DFT results

We ran GGA-PBE on SrSc<sub>2</sub>HfGe<sub>2</sub> (I4mm) and found that its cell volume is 287.1 Å³ and its number of formula units Z is 2. When Ru<sub>2</sub>TaIn (Fm-3m) is calculated with r2SCAN+rVV10, the cell volume is 251.2 Å³ and the number of atoms in the cell is 16. When antiperovskite Sr<sub>3</sub>PbO is calculated with MS2, the cell volume is 138.8 Å³ and the number of atoms in the cell is 5. When Ca<sub>2</sub>Si<sub>3</sub>C (R32) is calculated with GGA-PBE, the cell volume (hexagonal axes) is 645.5 Å³, the number of formula units Z is 6 and the volume per atom is 17.93 Å³. We ran GGA-PBEsol on rutile germanium(IV) oxide (P4<sub>2</sub>/mnm) and found that its cell volume is 56.55 Å³ and its number of atoms in the cell is 6. When K<sub>2</sub>I<sub>2</sub>BrCl (P1) is calculated with GGA-PBEsol, the cell volume (6 atoms) is 229.8 Å³. We ran PET-MAD-S 1.6 (machine-learned potential) on Ti2NbVSi8 (C222) and found that its cell volume is 327.6 Å³ and its number of formula units Z is 2. When LaCuAg<sub>3</sub>Si<sub>2</sub> (Amm2) is calculated with r²SCAN, the cell volume (14 atoms) is 255.3 Å³. When Sr<sub>2</sub>CaMoO<sub>6</sub> (Fm-3m) is calculated with GGA-PBEsol, the cell volume is 555.1 Å³ and the number of formula units Z is 4. When ScAsO<sub>3</sub> (R3m) is calculated with SOGGA11, the cell volume (hexagonal axes, Z = 3) is 239.2 Å³ and the volume per atom is 15.94 Å³. We ran r²SCAN on ZrIrP (F-43m) and found that its cell volume is 217.3 Å³ and its number of atoms in the cell is 12. We ran GGA-PBEsol on Sr<sub>2</sub>CdO<sub>3</sub> (P-3m1) and found that its cell volume is 92.02 Å³ and its number of formula units Z is 1.